1. NiCuSi [P6₃/mmc]: DFT-r2SCAN formation energy -0.27 eV/atom
2. Mg₂SnSe₄ [I4̄2m]: BLYP+D3(BJ) formation energy -0.92 eV/atom
3. Ba2ZrTiO6 [P4/mmm]: DFT-r2SCAN formation energy -3.54 eV/atom
4. C₇H₇ClN₂ [Cc]: r²SCAN+rVV10 formation energy -0.11 eV/atom
5. SrLuZn₂Ga₂ [P3̄m1]: SevenNet-l3i5 (machine-learned potential) formation energy -0.49 eV/atom
6. NiB₈ [C2/m]: DFT-r2SCAN formation energy 0.03 eV/atom
7. SrZn₂GeSi [I4mm]: DFT-PBEsol formation energy -0.37 eV/atom
8. BaIrNiAs₂ [I4̄m2]: SevenNet-0 (machine-learned potential) formation energy -0.67 eV/atom
9. ordered CdTe₀.₇₅Se₀.₂₅ [R3m]: r²SCAN+rVV10 formation energy -0.56 eV/atom
10. alpha-Mg₃Bi₂ [P3̄m1]: r²SCAN+rVV10 formation energy -0.31 eV/atom [experiment: formation enthalpy = -36.5 kcal/mol, or -0.317 eV/atom]
11. C₁₅H₁₄O₅S [P1̄]: r²SCAN+rVV10 formation energy -0.25 eV/atom
12. TiIr₇ [Fm3̄m]: DFT-HSE06 formation energy -0.46 eV/atom
13. AuInSn [P2/m]: BEEF-vdW formation energy -0.06 eV/atom
14. CsFe(HPO₄)F₂ [C222₁]: r²SCAN+U formation energy -2.37 eV/atom
15. SrAs₂O₆ [C2/c]: DFT-r2SCAN formation energy -1.89 eV/atom
16. La4Ru3C5 [C2/m]: DFT-r2SCAN formation energy -0.27 eV/atom